CuAl2Se3Br (space group Cm) | B3PW91 | calculated Eg^dir 2.780 eV
ordered CdS0.5Te0.5 (space group #160) | DFT-HSE06 | calculated Eg^dir 0.887 eV
In2SnSe4 (space group #12) | DFT-HSE06 | calculated Eg^dir 1.025 eV
Ag2O3 (silver(III) oxide) (space group #43), (100) biaxial strain, ε = +2% | DFT-HSE06 | calculated Eg^dir 1.840 eV
C18H4Cl4N4S4 (space group P-1), at 1.5 GPa | r2SCAN+D3(BJ) | calculated Eg^dir 1.309 eV
O1-nickel dioxide (space group #164) | LDA+U | calculated Eg^dir 1.746 eV
lanthanum stannate pyrochlore, -1.5% uniaxial strain parallel to [110] | HSEsol | calculated Eg^dir 4.405 eV; vs lab value: unstrained La2Sn2O7 (pyrochlore, Fd-3m): band gap 4.5 eV
SeO2 (space group P21) | QSGW | calculated Eg^dir 6.061 eV